Calculated properties

With r2SCAN+rVV10, we obtain for C18H15NO4 [P-1] a conduction-band effective mass of 2.50 mₑ. Calculations on InGaAl4P2Bi4 [Cm] with DFT-HSE06 yield a conduction-band effective mass of 0.03 mₑ. Calculations on TlZnInI2Br4 [C2] with DFT-r2SCAN yield a conduction-band effective mass of 0.92 mₑ. With MVS, we obtain for ZnHgV2O7 [C2] (33% unlike-species pairs, C2 ordering) (remark: doubtful) a conduction-band effective mass of 1.76 mₑ.